DFT results

Within r2SCAN+rVV10, GdI2Cl in C2/m is found to have a conventional cell volume of 652.3 Å³ and a number of formula units Z of 4.
Within r²SCAN, Ba4Sr4Ca5 in I4/m is found to have a unit cell volume of 1407 Å³ and a number of atoms in the cell of 26.
Ta2WMo intermetallic in Fm-3m was studied in r²SCAN, where its cell volume (16 atoms) equals 267.4 Å³.
Within PET-MAD-S 1.6 (machine-learned potential), the sodium lithium fluoride Na5LiF6 in C2/m is found to have a volume of the conventional unit cell (Z = 2) of 276.1 Å³ and a volume per atom of 11.50 Å³.
the hafnium zirconium titanium nitride HfZr2Ti3N6 in C2/m was studied in PBEsol, where its volume of the unit cell equals 253.2 Å³ and its number of formula units Z equals 2.
Within r2SCAN+SOC, NiAu2Zn3 intermetallic in P4/mmm is found to have a unit cell volume (6 atoms) of 85.21 Å³.
Within MACE-MPA-0 (machine-learned potential), the hafnium zirconium vanadium antimonide HfZr5VSb2 in Amm2 is found to have a cell volume (18 atoms) of 389.4 Å³.
Within non-SCC DFTB (tight binding), quartz (silicon(IV) oxide) in P3_221 is found to have a cell volume of 110.6 Å³ and a number of atoms in the cell of 9.
the lithium barium cadmium germanide Li2BaCd2Ge2 in R-3m was studied in r²SCAN, where its unit cell volume (hexagonal axes, Z = 3) equals 479.6 Å³.
Within HSE06, the strontium ytterbium lutetium oxide Sr3YbLu8O16 in Pm is found to have a unit cell volume of 388.4 Å³ and a number of formula units Z of 1.
Within r²SCAN, the cesium bromide CsBr2 in I4/mmm is found to have a volume of the conventional unit cell (12 atoms) of 542.8 Å³.
Within PBEsol, S1 Sr3 Te2 in C2/m is found to have a volume of the conventional unit cell (12 atoms) of 391.7 Å³ and a volume per atom of 32.64 Å³.
CaMgAgSn2 in I-4m2 was studied in r²SCAN, where its cell volume V (Z = 2) equals 253.0 Å³.
Within PBEsol, Ba1 Cd1 O1 Se1 in P6_3mc is found to have a unit cell volume (Z = 2) of 197.4 Å³.
HfPtS2Se2 in Cm was studied in rev-vdW-DF2, where its volume of the conventional unit cell (Z = 2) equals 261.1 Å³.
V3PO7 in R3m was studied in HSE06, where its volume of the unit cell (hexagonal axes) equals 384.2 Å³ and its number of atoms in the cell equals 33.